Within r2SCAN+rVV10, Ag2CdSnSe3S (space group Cm, no. 8) is found to have a unit cell volume (16 atoms) of 425.8 Å³.
K4MgP2 (space group R-3m, no. 166) was studied in r2SCAN meta-GGA, where its unit cell volume (hexagonal axes) equals 768.0 Å³, its number of atoms in the cell equals 21 and its volume per atom equals 36.57 Å³.
Within r2SCAN meta-GGA, Li2Ru2Si2B (space group I4/mmm, no. 139) is found to have a unit cell volume (Z = 2) of 212.8 Å³.
Zr2Cu (space group P6222, no. 180) was studied in r2SCAN meta-GGA, where its unit cell volume equals 343.8 Å³ and its number of atoms in the cell equals 18.
Within optB86b-vdW, Li2PbGeS4 (space group I-42m, no. 121) is found to have a unit cell volume of 332.0 Å³ and a number of formula units Z of 2.
Within DFT-LDA, CaY2Ag2Au (space group I4mm, no. 107) is found to have a unit cell volume of 529.8 Å³ and a number of atoms in the cell of 24.
Within SevenNet-0 (machine-learned potential), In7P5Sb2 (space group R3m, no. 160) is found to have a unit cell volume (hexagonal axes) of 1222 Å³ and a number of atoms in the cell of 42.
CuAgSn2Zn2Mn2Se8 (space group C2, no. 5) was studied in DFT (PBEsol), where its unit cell volume (Z = 2) equals 793.9 Å³.